Computed values

1. AgTeO4 in P2/m: r²SCAN+rVV10 shifted to the HSE06 gap refractive index at long wavelengths 2.40, electronic permittivity 5.74, birefringence at long wavelengths 0.680, birefringence at 589 nm 0.816, onset of direct absorption at 1 per μm 1.92 eV
2. PbRhZrLi in F-43m: DFT (PBEsol) lowest optical phonon at the zone centre (negative if imaginary) 148.4 cm⁻¹
3. AgCuS (silver copper sulfide) in Cmcm, holes: HSE06+SOC Seebeck coefficient at 900 K (doping 1e+18 per cm³) 588 μV/K, Seebeck coefficient at 900 K (doping 1e+19 per cm³) 428 μV/K, Seebeck coefficient at 900 K (doping 1e+20 per cm³) 244 μV/K, Seebeck coefficient at 900 K (doping 1e+21 per cm³) 116 μV/K
4. PbSiTeO6 in P-6c2: r2SCAN meta-GGA electron effective mass 0.47 m_e
5. Mg2Bi3Sb3O14 in P1: r2SCAN meta-GGA density 7.36 g/cm³, energy above competing phases -5 meV/atom, cohesive energy 4.38 eV/atom
6. Zn2Si2As3P in C2, substitutional aluminum on the silicon site (Al_{Si}), in the growth that favours it most: r²SCAN with HSE06 band edges formation energy with Fermi level in mid gap -0.14 eV
7. crystalline IrPt/amorphous Al2O3: r2SCAN meta-GGA (remark: a learned potential made the glass; this method failed its lab check) effective work function 5.548 eV
8. GaZnCuSe3 in Cm: r²SCAN+SOC (remark: The undoped crystal's own electrons and holes change the coefficient by 10 μV/K or more up to 10¹⁸ per cm³ at 600 K and up to 10¹⁹ at 900 K, and the second set's often at heavier doping and lower temperature too. Those values, of which some even have their sign reversed, hang on the gap, and on giving electrons and holes the same relaxation time. r2SCAN usually makes a gap too narrow. HSE06 gives these bands a gap of 1.17 eV) undoped Seebeck coefficient (best conducting, 300 K) -215 μV/K, undoped Seebeck coefficient (best conducting, 600 K) -87 μV/K, undoped Seebeck coefficient (best conducting, 900 K) -52 μV/K, undoped Seebeck coefficient (second, 300 K) -589 μV/K, undoped Seebeck coefficient (second, 600 K) -304 μV/K, undoped Seebeck coefficient (second, 900 K) -219 μV/K
9. Y2SbO2 in I4/mmm: r2SCAN meta-GGA field gradient Vzz (O) 1.24 ×10²¹ V/m², field gradient's asymmetry (O) 0.00, quadrupole coupling size (O) 0.770 MHz, highest NQR line (O) 0.231 MHz
10. Co19La5 in R-3m: r2SCAN meta-GGA plasma frequency 2.37 eV, rms Fermi velocity 1.76 ×10⁵ m/s, resistivity times mean free path 20.2 ×10⁻¹⁶ Ω m², lowest plasma frequency 1.84 eV, highest plasma frequency 2.59 eV, resistivity times mean free path along best axis 16.6 ×10⁻¹⁶ Ω m²
11. VSr2O4Cl in Pbcm: r2SCAN meta-GGA highest phonon frequency 921 cm-1, highest longitudinal phonon frequency at gamma 916 cm-1, mean phonon frequency 315 cm-1, Debye temperature of the mean phonon frequency 605 K, widest phonon gap 352 cm-1, zero point energy 58.6 meV/atom
12. CrFeO2F2 in Pmm2: r²SCAN+U+rVV10 energy above hull 64 meV/atom, density 4.53 g/cm³